Computed values

## Sc₄OsGa₃ in P4/mmm
DFT (r2SCAN) results
permittivity at 633 nm (ε1): 6.8
permittivity at 633 nm (ε2): 30